When tetragonal SrHfO3 (space group I4/mcm) is calculated with DFT-r2SCAN, the unit cell volume is 273.6 Å³ and the number of atoms in the cell is 20.
We ran r²SCAN-L on Hf2Cu2Si2AsP (space group P4mm) and found that its unit cell volume is 124.0 Å³ and its number of atoms in the cell is 8.
We ran PW91 on FePtNi (space group P3m1) and found that its cell volume V is 39.60 Å³, its number of atoms in the cell is 3 and its volume per atom is 13.20 Å³.
We ran DFT-r2SCAN on LiLaGeO4 (space group Pbcn) and found that its unit cell volume (Z = 4) is 344.7 Å³.